Computed values

LDA run on Na2HgSiS4 (space group I-42m) finished: unit cell volume = 370.4 Å³, number of atoms in the cell = 16
GFN1-xTB (tight binding) run on Nb (space group Im-3m) finished: unit cell volume = 38.16 Å³, number of atoms in the cell = 2
PBEsol run on lithium telluride (space group P63/mmc) finished: unit cell volume (6 atoms) = 134.6 Å³
TM run on Ba2Zn2SiPb (space group P-6m2) finished: unit cell volume = 173.9 Å³, number of atoms in the cell = 6
PBEsol run on AlInN2 (space group P-4m2) finished: unit cell volume = 51.06 Å³, number of formula units Z = 1
PBEsol run on Zn3Al5 (space group R-3m) finished: unit cell volume (hexagonal axes) = 372.6 Å³, number of atoms in the cell = 24
r2SCAN+U run on Sr2MnZrO6 (space group Fm-3m) finished: unit cell volume = 496.4 Å³, number of atoms in the cell = 40
r2SCAN run on SrLaMnNbO6 (space group Pc) finished: unit cell volume = 263.4 Å³, number of atoms in the cell = 20, volume per atom = 13.17 Å³